DFT results

Compound  Space group  Theory  Energy spacing of the two uppermost valence bands [eV]
triclinic C13H11ClF2N2O3  P-1  r²SCAN+rVV10  0.16
monoclinic Li6NBr3  P21/c  r²SCAN  0.00
triclinic C6H7ClN2O2  P-1  r²SCAN+rVV10  0.08
tetragonal La3As2O7Cl  P42/mnm  r²SCAN  0.29